{"formula": "Pd2PtIn3", "sg": "P-3m1", "xc": "DFT (LDA)", "unit-cell volume [Å³]": 100.3, "number of atoms in the cell": 6, "volume per atom [Å³]": 16.71}
{"formula": "Mn5Si3-type Zr5Si3", "xc": "DFT-PBEsol", "unit-cell volume [Å³]": 300.3, "number of formula units Z": 2}
{"formula": "Ba2Y2LiAg3", "sg": "I4mm", "xc": "r2SCAN+SOC", "unit-cell volume [Å³]": 462.9, "number of formula units Z": 2, "volume per atom [Å³]": 28.93}
{"formula": "SnSi3", "sg": "C2", "xc": "MACE-MPA-0 (machine-learned potential)", "unit-cell volume [Å³]": 344.5, "number of formula units Z": 4}
{"formula": "PON", "sg": "C2/c", "xc": "DFT-r2SCAN", "unit-cell volume (48 atoms) [Å³]": 493.9, "volume per atom [Å³]": 10.29}
{"formula": "WAlB", "sg": "Cmcm", "xc": "DFT-r2SCAN", "unit-cell volume [Å³]": 138.2, "number of atoms in the cell": 12}
{"formula": "ErGa4", "sg": "Cmmm", "xc": "DFT-r2SCAN", "unit-cell volume [Å³]": 370.4, "number of formula units Z": 4}
{"formula": "Mg3ICl5", "sg": "P31m", "xc": "r2SCAN+D3(BJ)", "unit-cell volume (9 atoms) [Å³]": 222.8}
{"formula": "ZrOs2Sn", "sg": "Fm-3m", "xc": "DFT-r2SCAN", "unit-cell volume [Å³]": 271.7, "number of atoms in the cell": 16, "volume per atom [Å³]": 16.98}
{"formula": "CsCl-type TiCo", "xc": "DFT-PBE", "unit-cell volume (2 atoms) [Å³]": 26.60}
{"formula": "AgSbS2", "sg": "Fd-3m", "xc": "r2SCAN+rVV10", "unit-cell volume [Å³]": 1342, "number of formula units Z": 16, "volume per atom [Å³]": 20.97}
{"formula": "Co3InAl2", "sg": "P4/mmm", "xc": "DFT-r2SCAN", "unit-cell volume [Å³]": 74.55, "number of formula units Z": 1}
{"formula": "Zr2RuZn", "sg": "P4/mmm", "xc": "r2SCAN+rVV10", "unit-cell volume [Å³]": 70.99, "number of atoms in the cell": 4}
{"formula": "K4ZnPAs", "sg": "R3m", "xc": "DFT-PBE", "unit-cell volume (hexagonal axes, 21 atoms) [Å³]": 760.3, "volume per atom [Å³]": 36.20}
{"formula": "Rb2NaRhI2Br4", "sg": "C2/m", "xc": "optB88-vdW", "unit-cell volume (20 atoms) [Å³]": 691.9, "volume per atom [Å³]": 34.59}
{"formula": "cubic CsO4Cl", "sg": "F-43m", "xc": "DFT-r2SCAN", "unit-cell volume (24 atoms) [Å³]": 486.6}
{"formula": "CoZrRuO6", "sg": "P21", "xc": "r2SCAN+U", "unit-cell volume [Å³]": 740.9, "number of atoms in the cell": 72, "volume per atom [Å³]": 10.29}
{"formula": "SnGeO4", "sg": "Pnc2", "xc": "rigid-ion Morse (force field)", "unit-cell volume [Å³]": 127.5, "number of formula units Z": 2, "volume per atom [Å³]": 10.63}
{"formula": "Sc2HfSiO7", "sg": "Cm", "xc": "SevenNet-l3i5 (machine-learned potential)", "unit-cell volume (22 atoms) [Å³]": 293.4}
{"formula": "PdNb2Te6", "sg": "C2/m", "xc": "rVV10", "unit-cell volume [Å³]": 508.2, "number of atoms in the cell": 18}
{"formula": "Rb2Cu2SeS", "sg": "Amm2", "xc": "r2SCAN+rVV10", "unit-cell volume [Å³]": 366.1, "number of formula units Z": 2, "volume per atom [Å³]": 30.51}
{"formula": "C8H18Cl3O5Pr", "sg": "P-1", "xc": "r2SCAN+rVV10", "unit-cell volume (70 atoms) [Å³]": 693.0, "volume per atom [Å³]": 9.900}
{"formula": "Ca5CAs2", "sg": "Pbam", "xc": "r2SCAN+rVV10", "unit-cell volume (Z = 6) [Å³]": 1208}
{"formula": "D022 TiAl3", "sg": "I4/mmm", "xc": "r2SCAN+D3", "unit-cell volume [Å³]": 123.0, "number of formula units Z": 2, "volume per atom [Å³]": 15.37}
{"formula": "Ta3NbO10", "sg": "Pmm2", "xc": "PET-OMAD-S (machine-learned potential)", "unit-cell volume [Å³]": 173.3, "number of atoms in the cell": 14}
{"formula": "HfTa4C5", "sg": "Immm", "xc": "MACE-MPA-0 (machine-learned potential)", "unit-cell volume [Å³]": 227.6, "number of atoms in the cell": 20}
{"formula": "Rh3Pt6B", "sg": "P31m", "xc": "DFT-r2SCAN", "unit-cell volume (10 atoms) [Å³]": 142.4}
{"formula": "BaSrScBiO6", "sg": "R3", "xc": "DFT-HSE06", "unit-cell volume (hexagonal axes) [Å³]": 427.0, "number of formula units Z": 3}
{"formula": "Pb2Ga2Te5", "sg": "Cm", "xc": "DFT-PBEsol", "unit-cell volume [Å³]": 584.5, "number of formula units Z": 2, "volume per atom [Å³]": 32.47}
{"formula": "Cu4Zn2SiGeS4Te4", "sg": "Amm2", "xc": "DFT-r2SCAN", "unit-cell volume [Å³]": 715.2, "number of formula units Z": 2}
{"formula": "BaZn3Mn4O12", "sg": "Im-3", "xc": "PBE+U", "unit-cell volume (40 atoms) [Å³]": 422.8, "volume per atom [Å³]": 10.57}
{"formula": "BaCaSb4O12", "sg": "P-31m", "xc": "DFT-PBE", "unit-cell volume [Å³]": 282.5, "number of formula units Z": 1}